Calculated properties

formula & system & functional & average phonon energy for hole capture in charge state -1 [meV] \\
\hline
aluminum nitride (AlN) & Cl$_{i}$ & r²SCAN with HSE06 band edges & 27 \\